Calculated properties

Zn₇P₁₀ (Fdd2), vacancy on the P sublattice, site 16b at 0.04 0.44 0.86, in the growth that favours it most by r2SCAN with HSE06 band edges (remark: further charges may be stable) -> E_form at the VBM (q = +1) 0.62 eV, E_form at the VBM (q = 0) 1.68 eV, E_form at the VBM (q = -1) 2.48 eV
KDyS₂ (R-3m), Dy self-interstitial, in the growth that favours it most by r2SCAN+rVV10 with HSE06 band edges (remark: further charges may be stable) -> E_form at the VBM (q = 0) 4.70 eV
CsOH·3H₂O (P2₁/c), interstitial Li atom, in the growth that favours it most by r2SCAN+rVV10 with HSE06 band edges (remark: further charges may be stable) -> E_form at the VBM (q = +1) -2.45 eV, E_form at the VBM (q = 0) 3.82 eV
Li₃SmSb₂ (P-3m1), O incorporated on the Sb sublattice, in the growth that favours it most by r2SCAN with HSE06 band edges -> E_form at the VBM (q = +1) 1.80 eV, E_form at the VBM (q = 0) 1.87 eV
CaAs₂O₆ (P-31m), Mo incorporated on the As sublattice, in the growth that favours it most by r2SCAN with HSE06 band edges -> E_form at the VBM (q = +1) -1.60 eV, E_form at the VBM (q = 0) 1.47 eV, E_form at the VBM (q = -1) 6.14 eV, E_form at the VBM (q = -2) 12.29 eV
SrCaP2 (P-62m), O on P's site, site 2e at 0 0 0.19, in the growth that favours it most by r2SCAN+rVV10 with HSE06 band edges -> E_form at the VBM (q = +1) 2.70 eV, E_form at the VBM (q = 0) 2.17 eV, E_form at the VBM (q = -1) 2.24 eV
BaBi₂B₄O₁₀ (P2₁/c), K incorporated on the Ba sublattice, in the growth that favours it most by r2SCAN with HSE06 band edges (remark: further charges may be stable) -> E_form at the VBM (q = 0) 1.31 eV, E_form at the VBM (q = -1) 2.12 eV
BaP3 (C2/m), S on P's site, site 8j at 0.08 0.27 0.71, in the growth that favours it most by r2SCAN+rVV10 with HSE06 band edges (remark: further charges may be stable) -> E_form at the VBM (q = +1) 0.75 eV, E_form at the VBM (q = 0) 1.72 eV, E_form at the VBM (q = -1) 2.65 eV
SrAs₂O₆ (P-31m), vacancy on the O sublattice, in the growth that favours it most by r2SCAN with HSE06 band edges -> E_form at the VBM (q = +2) -3.69 eV, E_form at the VBM (q = +1) -0.64 eV, E_form at the VBM (q = 0) 2.46 eV, E_form at the VBM (q = -1) 6.91 eV, E_form at the VBM (q = -2) 11.68 eV
monoclinic Bi₂Te₂O₅(TeO₃)₂, Pb incorporated on the Bi sublattice, site 4e at 0.35 0.61 0.92, in the growth that favours it most by r2SCAN with HSE06 band edges (remark: further charges may be stable) -> E_form at the VBM (q = -1) 2.08 eV
anti-bixbyite trimagnesium diphosphide, Ni incorporated on the Mg sublattice, in the growth that favours it most by r2SCAN with HSE06 band edges (remark: further charges may be stable) -> E_form at the VBM (q = +1) 1.24 eV, E_form at the VBM (q = 0) 1.82 eV, E_form at the VBM (q = -1) 3.49 eV, E_form at the VBM (q = -2) 5.79 eV
CuBSeS (Cc), vacancy on the Cu sublattice, in the growth that favours it most by r2SCAN with HSE06 band edges -> E_form at the VBM (q = 0) 0.51 eV, E_form at the VBM (q = -1) 0.58 eV